Computed values

HfZn3 (Fm-3m) was studied in r2SCAN, where its magnetic moment per atom equals 0.00 μB per atom.